When non-crystalline cobalt-zirconium-silicon-phosphorus (60 at.% Co, 15 at.% Zr, 5 at.% Si and 20 at.% P) is calculated with DFT-r2SCAN (remark: a learned potential made the glass), the harmonic specific heat at 500 K is 0.423 J/g·K and the harmonic specific heat at 600 K is 0.428 J/g·K.

When Ca3Au4Sn (No. 166) is calculated with DFT-r2SCAN, the density of states at the Fermi level is 0.43 per eV per atom.